Computed values

| Compound | Space group | Functional | Cv(50 K) [J/(mol K)] | Cv(100 K) [J/(mol K)] | Cv(200 K) [J/(mol K)] | Cv(298 K) [J/(mol K)] | Cv(600 K) [J/(mol K)] | Cv(1000 K) [J/(mol K)] | lab value |
|---|---|---|---|---|---|---|---|---|---|
| ScSiSe3 | R-3, rhombohedral | r2SCAN+rVV10 | 34.5 | 72.0 | 102.5 | 113.0 | 121.5 | 123.5 | - |
| TcBr3 | Pmmn | r2SCAN+rVV10 | 38.8 | 69.6 | 89.6 | 94.8 | 98.4 | 99.2 | - |
| Heusler Ni2TaAl | - | DFT-r2SCAN | 29.6 | 61.6 | 86.0 | 92.8 | 98.0 | 99.2 | - |
| Ba2SrO3 | Immm, orthorhombic | DFT-r2SCAN | 44.4 | 91.8 | 127.8 | 138.6 | 147.0 | 148.8 | - |
| FeSO4 | Pnma, orthorhombic | r2SCAN+U | 16.8 | 45.0 | 77.4 | 97.8 | 128.4 | 141.0 | FeSO4 (Cmcm): heat capacity = 100.5 J/(mol K) (298.15 K) |
| V3GaC | Cmcm, orthorhombic | DFT-r2SCAN | 13.0 | 46.0 | 84.0 | 100.5 | 117.5 | 122.0 | - |
| BaBi2O6 | P-31m, trigonal | DFT-r2SCAN | 46.8 | 90.9 | 149.4 | 180.9 | 211.5 | 219.6 | - |
| Al5O8 | P63mc, hexagonal | DFT-r2SCAN | 8 | 47 | 148 | 216 | 290 | 311 | - |